We ran WC on Mn2Ti (space group Fd-3m, No. 227) (up-up-down-down spin configuration) and found that its average DOS within approximately ±0.2 eV of the Fermi level is 1.602 states/eV per atom and its maximum local spin moment is 0.000 μB.
When IrSr3O6 (space group R-3, No. 148) (calculated at 300 K) is calculated with r²SCAN, the phononic part of the thermal conductivity for heat flow along the crystallographic a axis is 6.0 W/(m K), the κ_ph ∥ b is 6.0 W/(m K) and the LTC along the c-axis is 5.0 W/(m K).
We ran r²SCAN on Al5N6 (space group Imm2, No. 44) and found that its electronic contribution to the dielectric constant is 4.63, its minimum optical phonon frequency at q = 0 is 74 cm-1 and its highest zone-centre phonon wavenumber with the longitudinal-optical (LO) correction is 2269 cm-1.
When Mg on Cu's site in Cu3TaTe4 (space group P-43m) (in the growth that favours it most) is calculated with r2SCAN+rVV10 with HSE06 band edges (remark: further charges may be stable), the E_form at the VBM (q = +1) is 0.38 eV and the E_form at the VBM (q = 0) is 1.58 eV.
We ran r²SCAN on OsTbB4 (space group Pbam, No. 55) and found that its Im ε_inter at ħω = 0.5 eV is 34, its Im ε_inter at ħω = 0.75 eV is 22, its Im ε_inter at ħω = 1 eV is 18, its Im ε_inter at ħω = 1.25 eV is 17, its Im ε_inter at ħω = 1.5 eV is 14 and its Im ε_inter at ħω = 2 eV is 12.
When AlCr4S8 (space group F-43m) (at 600 K) is calculated with r²SCAN (remark: metallic, and in good metals electrons carry most of the heat; the lattice part leaves out scattering by electrons, so may be too high), the κ_L is 2.7 W/(m K), the k_L (no isotope scattering) is 2.7 W/(m K), the lattice thermal conductivity of a polycrystal with 100 nm grains is 2.1 W/(m K), the lattice thermal diffusivity (D_lat) is 1.3 mm²/s, the ρc_v is 2.16 MJ/(m³ K) and the heat-capacity-weighted mean anharmonic linewidth relative to frequency (%) is 2.2.
When Zr2Sn3SSe9 (space group P3m1, No. 156) (+3% [11-20] uniaxial strain) is calculated with HSE06+D3, the lattice parameter along the a axis is 3.790 angstrom, the cell length c is 31.27 angstrom, the density is 5.374 g/cm3, the avg. NN distance r_NN is 2.659 angstrom, the shortest Zr–neighbor distance in the first coordination shell is 2.675 angstrom and the maximum distance from Zr to its first-shell neighbors is 2.705 angstrom.
We ran HSE on Tl4Tb3ErS8 (space group R-3m) (remark: 4f levels left out) and found that its calculated band gap is 2.04 eV.